Computed values

double perovskite Bi<sub>2</sub>CrFeO<sub>6</sub> by MACE-MPA-0 (machine-learned potential) (remark: not the ground state) -> cell volume V (hexagonal axes, 30 atoms) 384.8 Å³
SrPbZrNbO6 (I-4) by MACE-MPA-0 (machine-learned potential) -> cell volume V 282.9 Å³, number of atoms in the cell 20
rhombohedral Hf<sub>4</sub>Pt<sub>3</sub>NiGe<sub>4</sub> (R3m) by r2SCAN+rVV10 -> cell volume V (hexagonal axes, 36 atoms) 663.2 Å³
orthorhombic Co<sub>3</sub>Ni<sub>5</sub> (Pmm2) by r²SCAN -> unit cell volume (Z = 1) 84.56 Å³
cubic NaLiMgSn (F-43m) by r²SCAN -> conventional cell volume (16 atoms) 344.0 Å³, volume per atom 21.50 Å³
cubic Co<sub>4</sub>Al<sub>3</sub>Fe (Im-3m) by PET-OMat-S (machine-learned potential) -> unit cell volume 184.8 Å³, number of atoms in the cell 16
C13H15BrO3 (P21) by r2SCAN+rVV10 -> volume of the conventional unit cell (64 atoms) 618.9 Å³
trigonal CsNaPH (P3m1) by r²SCAN -> volume of the unit cell (4 atoms) 110.2 Å³, volume per atom 27.56 Å³
monoclinic PdMoO<sub>4</sub> (Pc) by r²SCAN -> volume of the unit cell 134.3 Å³, number of formula units Z 2, volume per atom 11.19 Å³
rhombohedral Co<sub>2</sub>VO<sub>4</sub> (R3m) by r²SCAN -> volume of the unit cell (hexagonal axes, Z = 6) 431.3 Å³
hexagonal Y<sub>3</sub>CCl<sub>5</sub> (P-62m) by r²SCAN -> unit cell volume (Z = 1) 211.9 Å³, volume per atom 23.54 Å³
rhombohedral Ba<sub>2</sub>CaSbO<sub>6</sub> (R-3) by r²SCAN -> unit cell volume (hexagonal axes) 459.0 Å³, number of atoms in the cell 30, volume per atom 15.30 Å³